Calculated properties

| compound | space group | functional | result |
|---|---|---|---|
| NaI | Fm-3m | revTPSS | conventional cell volume 274.4 Å³; number of atoms in the cell 8 |
| GeIrPd | P6₃mc | r2SCAN | unit cell volume (6 atoms) 91.59 Å³ |
| Ba₃In₃Zn₂ | Cmcm | r2SCAN | cell volume (32 atoms) 1027 Å³ |
| Na₂NbO₆Ta | R3 | LDA | volume of the conventional unit cell (hexagonal axes) 372.4 Å³; number of formula units Z 3 |
| Rh₃Sn₂Tb | P3̄m1 | r2SCAN | conventional cell volume (6 atoms) 108.9 Å³ |
| Ge₂MgSrZn₂ | P3̄m1 | PET-OMAD-S (machine-learned potential) | cell volume V 120.6 Å³; number of formula units Z 1; volume per atom 20.11 Å³ |
| AgPdZn | I4mm | r2SCAN+rVV10 | volume of the conventional unit cell 89.40 Å³; number of formula units Z 2 |
| Ba₂Mg₂O₂SeTe | P3m1 | r2SCAN | volume of the conventional unit cell (8 atoms) 206.0 Å³ |
| ClIn₃O₄ | P4/mmm | MACE-MPA-0 (machine-learned potential) | volume of the conventional unit cell (8 atoms) 123.7 Å³ |
| HNbSe₂ | P6₃/mmc | optB88-vdW | conventional cell volume 138.3 Å³; number of atoms in the cell 8; volume per atom 17.29 Å³ |
| LiRuS₃ | R3̄ | SevenNet-l3i5 (machine-learned potential) | unit cell volume (hexagonal axes) 509.0 Å³; number of atoms in the cell 30; volume per atom 16.97 Å³ |
| AlIn₂Sb₃ | P3m1 | PBE | volume of the unit cell (6 atoms) 208.2 Å³; volume per atom 34.71 Å³ |
| CaZn3Se4 | R3m | PBEsol | cell volume V (hexagonal axes, Z = 3) 596.3 Å³ |
| AgSbS2 | Pnma | r2SCAN+D4 | volume of the unit cell (Z = 4) 373.6 Å³ |
| As₂BaGeO₈ | C2/m | PBEsol | unit cell volume (24 atoms) 334.4 Å³ |
| Si₆Ta₂Zr | C222 | MACE-MPA-0 (machine-learned potential) | unit cell volume 270.2 Å³; number of atoms in the cell 18 |
| Au₄CeIn₂ | I4/mmm | PBE | conventional cell volume (Z = 2) 300.9 Å³; volume per atom 21.49 Å³ |
| Nb₁₁Ru | Immm | r2SCAN+rVV10 | volume of the conventional unit cell 417.7 Å³; number of formula units Z 2; volume per atom 17.40 Å³ |
| LiNbRuSi | F4̄3m | PBEsol | volume of the conventional unit cell 214.4 Å³; number of formula units Z 4 |
| GeO₈Zr₃ | I4̄2m | PBEsol | volume of the unit cell 261.0 Å³; number of atoms in the cell 24 |
| VCl2I | Cmcm | r2SCAN+rVV10 | conventional cell volume 451.6 Å³; number of atoms in the cell 16 |
| BaCu₂Sb₂ | I4/mmm | r2SCAN | unit-cell volume (30 atoms) 712.5 Å³ |
| YSc2GaN4 | I4/mmm | PBEsol | unit-cell volume 186.8 Å³; number of formula units Z 2 |
| GaNRhSr₂ | P4/mmm | LDA | unit cell volume 104.5 Å³; number of formula units Z 1; volume per atom 20.91 Å³ |